Crystal	Space group	System	Method	Maximum displacement of a host atom from its unrelaxed position [Å]
Ir₄Y₂GeSi₃	P4̄m2	neutral B interstitial defect (Bᵢ), 30-atom host supercell	r2SCAN	0.359